Computed values

| Crystal | Space group | Case | Functional | Remark | Seebeck coefficient S at T = 600 K and doping concentration 1e+18 cm⁻³ [uV/K] | Seebeck coefficient S at T = 600 K and doping concentration 1e+19 cm⁻³ [uV/K] | Seebeck coefficient S at T = 600 K and doping concentration 1e+20 cm⁻³ [uV/K] | Seebeck coefficient S at T = 600 K and doping concentration 1e+21 cm⁻³ [uV/K] |
|---|---|---|---|---|---|---|---|---|
| Sr2Pt3O8 | C2/m | holes | HSE06+SOC | - | 741 | 543 | 345 | 150 |
| orthorhombic KC$_{3}$O$_{3}$ | Fddd | holes | r2SCAN+SOC | The undoped crystal's own electrons and holes change the coefficient by 10 μV/K or more up to 10¹⁸ per cm³ at 900 K, and the second set's often at heavier doping and lower temperature too. Those values hang on the gap, and on giving electrons and holes the same relaxation time. r2SCAN usually makes a gap too narrow. HSE06 gives these bands a gap of 1.79 eV; The holes are so heavy that they may hop rather than move in bands, which the calculation assumes | 769 | 570 | 372 | 170 |